Within r2SCAN+rVV10, monoclinic potassium thallium gallium telluride (KTlGa2Te3) [C2/m] is found to have a density of 5.37 g/cm³, an energy above competing phases of 8 meV/atom and a cohesive energy of 3.02 eV/atom.